Computed values

tetragonal RaOs₂O₆ (#92) by r2SCAN → total magnetic moment per formula unit 0.00 μB
monoclinic Ga₃IrS₃ (#8) by r²SCAN+rVV10 → net moment per formula unit 0.00 μB
tetragonal FeNiSi₄ (#123) by r2SCAN → magnetic moment 0.00 μB per formula unit
tetragonal LiReO₂F₄ (#113) by r²SCAN+rVV10 → total magnetic moment per formula unit 0.00 μB
triclinic Au₃IrOF₄ (#2) by r2SCAN → net magnetic moment 0.03 μB/formula unit
BiVO2Se2 (P-6m2) by LDA → magnetic moment 0.26 μB per formula unit
hexagonal MoSi₂N₄ (#187) by HSE06 → magnetic moment 0.00 μB per formula unit
hexagonal Gd₅Si₃ (#193) by rev-vdW-DF2 → total magnetization per formula unit 36.90 μ_B
EuGeSbO6 (P312) by r2SCAN (remark: the magnetic order is undecided) → net moment per formula unit 6.00 μB
CaNpF6 (P-6m2) by r2SCAN (remark: the magnetic order is undecided) → net moment per formula unit 3.00 μB
GdCoAl3 (Pm-3m) by r2SCAN → total magnetic moment per formula unit 7.94 μB
monoclinic Fe₂Ni₃ (#12) by r2SCAN → total spin moment per formula unit 7.96 μB
MnSn (P6/mmm) by HSE06 (remark: other calculations of this phase find no net moment) → magnetic moment 3.61 μB/formula unit
hexagonal KNbSe₂ (#194) by r²SCAN+rVV10 → total magnetic moment per formula unit 0.00 μB
Lu3SeSF5 (P63mc) by r²SCAN+rVV10 → total spin moment per formula unit 0.00 μB
Zr2FePd (P4/mmm) by HSE06 (remark: other calculations of this phase find no net moment) → magnetic moment 1.43 μB/formula unit
monoclinic LiLa₂RuO₆ (#12) by optB88-vdW (remark: another spin order may be lower) → total spin moment 3.0 μB per formula unit
orthorhombic W₂FeB₂ (#71) by r2SCAN (remark: the magnetic order is undecided) → net moment per formula unit 0.00 μB
tetragonal Mn₂NiGe (#123) by BEEF-vdW (remark: other calculations of this phase find no net moment) → total spin moment 4.90 μB per formula unit
BaSbO2Cl (Cmcm) by r²SCAN+rVV10 → net moment 0.00 μB/formula unit
CuAu-ordered GaAlAs₂ by optB86b-vdW → total magnetic moment per formula unit 0.00 μB
MnInVF6 (C2) by r²SCAN+U → total magnetization per formula unit 7.00 μ_B
tetragonal Sr₂MnRuGe₂ (#129) by r2SCAN → total spin moment 0.00 μB/formula unit
CuIrO3 (P2/m) by r2SCAN (remark: the magnetic order is undecided) → net magnetic moment 0.09 μB/formula unit
Cs₂AgInCl₆ double perovskite by HSE06 → magnetic moment 0.00 μB per formula unit
monoclinic BaLaCuGaO₅ (#9) by r2SCAN → magnetic moment 0.00 μB/formula unit
tetragonal VPt₇ (#139) by PBEsol+SOC → total magnetic moment 0.64 μB/formula unit
monoclinic SrRh₂Bi₂ (#11) by r2SCAN → total spin moment 0.00 μB per formula unit
rhombohedral Zn₂GaSbO₆ (#146) by HSE06 → net magnetic moment 0.00 μB per formula unit
tetragonal V₂Co₃Al (#123) by PBEsol (remark: another spin order may be lower) → total moment μ_tot 3.85 μB per formula unit
HfVFe (Imma) by r²SCAN+rVV10 (remark: the magnetic order is undecided) → net magnetic moment 0.52 μB per formula unit
La2Ni2In (Pbam) by r2SCAN → magnetic moment 0.00 μB/formula unit